| Compound | Space group | Theory | Result |
|---|---|---|---|
| zinc-blende CdSe | F-43m | revPBE+D3 | cell volume 225.7 Å³; number of atoms in the cell 8 |
| FeRhO3 | P63/mmc | r²SCAN+U | volume of the conventional unit cell (Z = 2) 106.8 Å³; volume per atom 10.68 Å³ |
| SnSSe | P3m1 | BLYP+D3 | cell volume (Z = 2) 157.7 Å³ |
| In2GaAl2As5 | I-4m2 | r2SCAN meta-GGA | cell volume 499.3 Å³; number of formula units Z 2 |
| Nb8NiPt3 | I4mm | MACE-MPA-0 (machine-learned potential) | cell volume V (24 atoms) 405.5 Å³ |
| Cu2MnO2F | P-1 | PBE+U | unit cell volume 145.3 Å³; number of atoms in the cell 12 |
| Sc2FeAl4Si2 | I4/mmm | r2SCAN meta-GGA | unit cell volume 297.8 Å³; number of formula units Z 2; volume per atom 16.54 Å³ |
| Au2O3 | Fdd2 | SevenNet-0 (machine-learned potential) | unit cell volume 568.1 Å³; number of atoms in the cell 40 |
| V2NiIn5 | P4/mbm | DFT-LDA | cell volume V 279.7 Å³; number of atoms in the cell 16; volume per atom 17.48 Å³ |
| Sc3Cu2AuSi3 | Amm2 | vdW-DF2 | conventional cell volume 313.8 Å³; number of formula units Z 2; volume per atom 17.44 Å³ |
| 3C-AlN | - | r2SCAN meta-GGA | unit cell volume 83.29 Å³; number of formula units Z 4; volume per atom 10.41 Å³ |
| ScMgB4 | P6/mmm | r2SCAN meta-GGA | conventional cell volume (Z = 1) 58.86 Å³; volume per atom 9.810 Å³ |
| Ta2Al3Si | Fmmm | HSE06 hybrid DFT | conventional cell volume (Z = 4) 481.8 Å³ |
| Ba4Co2Ag2CN | I4/mmm | HISS | cell volume V 482.5 Å³; number of atoms in the cell 20; volume per atom 24.12 Å³ |
| PtPdSi2 | Pmn21 | GGA-PBE | unit cell volume (Z = 2) 122.1 Å³; volume per atom 15.26 Å³ |
| Np2Rh2Zn | P4/mbm | optPBE-vdW | unit cell volume 200.3 Å³; number of formula units Z 2; volume per atom 20.03 Å³ |